Calculated properties

r2SCAN meta-GGA gives a complex of Y replacing Zr and Ge replacing Zr in monoclinic O2Zr (P21/c) an E(-1/0) - E_VBM of 0.32 eV and an E(-3/-1) - E_VBM of 3.29 eV.
r2SCAN+SOC gives electrons in AgZnGaSe3 (Cm) (remark: The undoped crystal's own electrons and holes change the coefficient by 10 μV/K or more up to 10¹⁸ per cm³ at 900 K, and the second set's often at heavier doping and lower temperature too. Those values hang on the gap, and on giving electrons and holes the same relaxation time. r2SCAN usually makes a gap too narrow. HSE06 gives these bands a gap of 1.14 eV) a peak τ-scaled power factor σS²/τ at 900 K under the constraint abs(S) ≥ 100 μV K⁻¹ of 6.4 ×10¹⁰ W/(m K² s).
r2SCAN meta-GGA gives RhZn4 (I4/m) a phonon-limited resistivity at 300 K along the most conductive direction (r2SCAN, with any spin-orbit correction) of 16.07 μΩ cm.
r2SCAN+rVV10 predicts that KYSe2 (R-3m) has an electric field gradient Vzz at K of -1.43 ×10²¹ V/m², a quadrupole asymmetry parameter for potassium of 0.00, a K quadrupolar coupling constant CQ (absolute value) of 2.08 MHz, a highest K NQR frequency of 1.04 MHz, an electric field gradient Vzz at Y of 1.11 ×10²¹ V/m² and a quadrupole asymmetry parameter for yttrium of 0.00.
r2SCAN meta-GGA predicts that epsilon-S3Tm2 (at 600 K) has a 3rd-order/2nd-order force ratio in percent for thermal displacements with classical statistics of 26, a 4ph percentage of the scattering rate of heat-carrying modes of 11 and a coherences' conductivity κC as a percentage of total lattice thermal conductivity of 6.
the RPA on formation and cohesion (on r2SCAN's orbitals) gives Ca3SiBr2 (C2/m) a compound formation energy from RPA total energies of -1.33 eV per atom and a RPA cohesive energy of 3.25 eV per atom.
r2SCAN meta-GGA predicts that Ga2Ir3Ti2 (R-3m) has a R(450 nm) of 48 %, a R(550 nm) of 46 %, a R(633 nm) of 47 % and a R(650 nm) of 47 %.
r2SCAN+SOC predicts that holes in Mg3SeS2 (Immm) has a Seebeck coefficient S at T = 300 K and doping concentration 1e+18 cm⁻³ of 580 μV K⁻¹, a Seebeck coefficient S at T = 300 K and doping concentration 1e+19 cm⁻³ of 382 μV K⁻¹, a Seebeck coefficient S at T = 300 K and doping concentration 1e+20 cm⁻³ of 192 μV K⁻¹ and a Seebeck coefficient S at T = 300 K and doping concentration 1e+21 cm⁻³ of 52 μV K⁻¹.